DFT results

compound	space group	theory	remark	total spin moment [μB per formula unit]
KTcO4	P21/c	r2SCAN+rVV10	-	0.00
LiTaTeO6	R3	r2SCAN	-	0.00
CuGeAsSe	R3m	HSE06+D3	-	0.00
Ac$_{4}$BiSb$_{3}$O$_{4}$	Cm	r2SCAN+rVV10	-	0.00
Cs2NaVO4	P21/m	r2SCAN+rVV10	-	0.00
La$_{2}$CoN	Immm	r2SCAN+rVV10	-	0.00
LiYAs$_{2}$	P4/nmm	PBE	-	0.00
Hf$_{3}$ZrN$_{4}$	P6$_{3}$/mmc	SCAN	-	0.00
Ba2Ca2Zn3As3F5	P4/nmm	r2SCAN	-	0.00
Cu$_{2}$InGaS$_{4}$	I$\bar{4}$	r2SCAN	-	0.00
W3MoC4	P-6m2	r2SCAN	-	0.00
Pr2TiAlO6	#148	PBE	another spin order may be lower	5.0
MgZr$_{3}$O	Cmcm	PBEsol	-	0.00
V$_{3}$RuOs$_{2}$Be$_{2}$	C2	PBE	-	0.00
ZrVO$_{4}$	C2/m	r2SCAN+U	the magnetic order is undecided	0.00
LuSc$_{3}$As$_{4}$	Pm$\bar{3}$m	r2SCAN	-	0.00
AgCrO2	P2/m	rSCAN	-	0.00
IrPt5Ni3	P31m	LDA	doubtful: the smearing may have much effect on the result; another spin order may be lower	2.38
InFeO$_{3}$	R$\bar{3}$c	LDA	another spin order may be lower	2.07
Cd$_{2}$Zn$_{3}$I$_{8}$	P2$_{1}$/m	r2SCAN+rVV10	-	0.00
HfTiNi$_{2}$Ge$_{4}$	P4mm	r2SCAN	-	1.15
Fe$_{2}$Pt	P$\bar{3}$m1	HSE12	another spin order may be lower	7.15
Ca$_{3}$AlP$_{3}$	Pnma	r2SCAN+rVV10	-	0.00
Sr$_{2}$AlNbO$_{6}$	R$\bar{3}$m	r2SCAN	-	0.00